Calculated properties

r²SCAN+rVV10 gives ordered W0.5Mo0.5AsBr in No. 156 a unit-cell volume of 123.8 Å³ and a number of atoms in the cell of 6. GGA-PBEsol predicts that Ru2NiGe2Si in P3m1 has a volume of the unit cell (Z = 1) of 77.61 Å³. LDA predicts that InS in P6$_3$/mmc, No. 194 has a cell volume (8 atoms) of 198.1 Å³ and a volume per atom of 24.76 Å³. HSE06 predicts that Mg$_{10}$Ni$_3$O$_{16}$ in Cm, No. 8 has a volume of the conventional unit cell (Z = 2) of 570.7 Å³. r²SCAN predicts that ordered Hf$_3$In$_{0.75}$Al$_{0.25}$ in P4/mmm, No. 123 has a conventional cell volume of 338.4 Å³, a number of atoms in the cell of 16 and a volume per atom of 21.15 Å³. GGA-PBEsol gives LaY2ScO6 in P3m1 a cell volume V (10 atoms) of 133.2 Å³. GGA-PBE gives PaCo$_2$Be$_2$ in I4/mmm, No. 139 a volume of the unit cell (Z = 2) of 126.5 Å³ and a volume per atom of 12.65 Å³. rMS-RPBEl predicts that Li$_2$LuBiTe$_4$ in P2/m, No. 10 has a unit cell volume (Z = 1) of 232.7 Å³. SevenNet-0 (machine-learned potential) predicts that PbTiO$_2$Se in Pmm2, No. 25 has a unit cell volume of 92.12 Å³ and a number of atoms in the cell of 5. GGA-PBE gives TlPt$_2$Se$_3$ in P-3m1, No. 164 a cell volume (12 atoms) of 304.2 Å³ and a volume per atom of 25.35 Å³. GGA-PBEsol gives Cs$_2$Te$_5$ in C2/m, No. 12 a cell volume V (Z = 2) of 560.6 Å³ and a volume per atom of 40.04 Å³. HSE06 predicts that Ga3BP3Sb in Amm2 has a volume of the conventional unit cell (16 atoms) of 319.2 Å³.